3R-CuAlO<sub>2</sub>; PBEsol; conventional cell volume (hexagonal axes) 119.1 Å³; number of formula units Z 3
Ta2Sn3S2Se8 (P3m1); rev-vdW-DF2; unit cell volume 359.3 Å³; number of formula units Z 1
Ru-Al compound RuAl<sub>2</sub> (Fddd); PET-OMat-S+D3(BJ) (machine-learned potential); unit cell volume 327.2 Å³; number of formula units Z 8
orthorhombic LaP<sub>5</sub>O<sub>14</sub>; r2SCAN; conventional cell volume 1073 Å³; number of formula units Z 4
Heusler Co<sub>2</sub>FeSi; BEEF-vdW; volume of the unit cell (16 atoms) 178.9 Å³; volume per atom 11.18 Å³
SnGeSeTe (P4/mmm); PET-OMat-S (machine-learned potential); unit-cell volume 111.7 Å³; number of formula units Z 1
Sc-Cu-Ga compound Sc<sub>3</sub>CuGa<sub>5</sub> (P-62m); PET-OMat-S (machine-learned potential); conventional cell volume 156.9 Å³; number of formula units Z 1
Rb<sub>2</sub>SiGeH<sub>6</sub> (Pm); PBEsol+D3; volume of the unit cell 169.7 Å³; number of formula units Z 1; volume per atom 16.97 Å³
NpTe<sub>2</sub>I<sub>2</sub> (C2/m); r2SCAN+rVV10; cell volume V 803.6 Å³; number of atoms in the cell 20
Hf-Cu-In compound HfCuIn (P-62m); PBEsol; cell volume (9 atoms) 158.7 Å³
CsCuVSe<sub>3</sub> (cesium copper vanadium selenide) (Cmc2<sub>1</sub>); r2SCAN; volume of the conventional unit cell 632.9 Å³; number of formula units Z 4
RbAgC2 (P4/mmm); PET-OMat-S (machine-learned potential); volume of the unit cell (4 atoms) 112.1 Å³
Zr2Ta2CoIrSi4 (C222); HSE06 (remark: doubtful); unit-cell volume (Z = 2) 325.9 Å³
TiBiAl<sub>2</sub>O<sub>6</sub> (titanium bismuth aluminum oxide) (P4/mmm); MACE-MPA-0 (machine-learned potential); volume of the conventional unit cell (10 atoms) 104.3 Å³; volume per atom 10.43 Å³
Ca-Mg-Cu compound CaMg<sub>2</sub>Cu<sub>2</sub> (C2/m); r2SCAN+D3(BJ); conventional cell volume (Z = 2) 207.1 Å³
Y<sub>4</sub>In<sub>3</sub>GaSe<sub>2</sub> (yttrium indium gallium selenide) (Pm); r2SCAN; cell volume V (10 atoms) 251.0 Å³
orthorhombic Ni<sub>2</sub>Si; r2SCAN; volume of the unit cell (12 atoms) 127.9 Å³
Sc4GeP3 (Pm-3m); r2SCAN; cell volume 154.6 Å³; number of formula units Z 1; volume per atom 19.33 Å³
Mo-Ru-Al compound MoRu<sub>2</sub>Al (Fm-3m); LDA; cell volume V (Z = 4) 217.7 Å³
Zn<sub>2</sub>SiTe<sub>4</sub> (I-4); HSEsol; cell volume V 400.5 Å³; number of atoms in the cell 14; volume per atom 28.61 Å³
GeMo<sub>31</sub>O<sub>47</sub>N (P1); r2SCAN+U; cell volume 961.6 Å³; number of atoms in the cell 80; volume per atom 12.02 Å³
Sc2CuAl3 (P3m1); LDA; volume of the unit cell (Z = 1) 100.6 Å³
AgSn (Cmcm); r2SCAN; cell volume V (Z = 4) 177.5 Å³
ordered In<sub>0.5</sub>Al<sub>0.5</sub>Po (I4/mcm); HSE06; unit cell volume (16 atoms) 523.5 Å³; volume per atom 32.72 Å³
VCrB<sub>4</sub> (vanadium chromium boride) (Pmma); r2SCAN; cell volume 93.65 Å³; number of atoms in the cell 12
Zr-V-Re compound ZrVRe (Imma); PET-OMAD-S (machine-learned potential); unit-cell volume (12 atoms) 198.7 Å³
In2PAs (F-43m); GFN1-xTB (tight binding); unit cell volume 1743 Å³; number of atoms in the cell 64
Co<sub>2</sub>Ge<sub>3</sub>O<sub>8</sub> (C2/m); PET-OMat-S (machine-learned potential); unit cell volume 282.2 Å³; number of atoms in the cell 26
HfTiGe2O8 (I-4m2); MACE-MPA-0 (machine-learned potential); unit-cell volume 272.2 Å³; number of atoms in the cell 24
In-Sn compound In<sub>4</sub>Sn (R-3m); r2SCAN+rVV10; unit cell volume (hexagonal axes) 390.2 Å³; number of atoms in the cell 15
Li2PbGeSeS3 (Cm); MS0; unit-cell volume (16 atoms) 349.6 Å³
zinc-blende ZnSe; r2SCAN; conventional cell volume 181.8 Å³; number of atoms in the cell 8